DFT results

- orthorhombic Cs2CuSb (Cmme, orthorhombic): HSEsol unit cell volume (Z = 4) 636.0 Å³
- Cu5FeRh6O13 (P-6m2): r²SCAN+U unit-cell volume (Z = 1) 291.0 Å³
- BaSrCu2O3 (P-1): HSE06 unit-cell volume 279.8 Å³, number of formula units Z 2
- orthorhombic PuRhH4 (Cmcm, orthorhombic): r²SCAN unit cell volume (Z = 4) 231.8 Å³
- fcc Ir: r²SCAN unit cell volume (4 atoms) 57.21 Å³
- orthorhombic Zr4RuCu (Cmmm, orthorhombic): MS0 unit cell volume (Z = 2) 229.1 Å³
- Er2CuCd (P4/mmm): r²SCAN unit cell volume (4 atoms) 89.28 Å³, volume per atom 22.32 Å³
- cubic AgI (Fm-3m, cubic): PBEsol volume of the conventional unit cell (Z = 4) 214.3 Å³